Compound; Space group; Method; Result
Ta₅VAu₂; P4̄m2; PBEsol+DMFT; electronic heat capacity coefficient γ 61.888 mJ/(mol K²)
Sr₃Ag₈In₃; Immm; r²SCAN; "energy above hull 59 meV/atom; cohesive energy 2.80 eV/atom; states at Fermi level 0.48 per eV per atom; unenhanced Sommerfeld coefficient 15.8 mJ/(mol K²); density 7.27 g/cm³"
Pt2BiTe; P-3m1; r2SCAN+rVV10; "energy above hull 91 meV/atom; cohesive energy 4.55 eV/atom; states at Fermi level 0.47 per eV per atom; unenhanced Sommerfeld coefficient 4.40 mJ/(mol K²); density 12.85 g/cm³; formation energy with spin-orbit coupling -0.150 eV/atom"
EuAgP; P63/mmc; r²SCAN; "energy above hull 0.0 meV/atom; cohesive energy 3.71 eV/atom; states at Fermi level 0.13 per eV per atom; unenhanced Sommerfeld coefficient 0.93 mJ/(mol K²); density 7.27 g/cm³"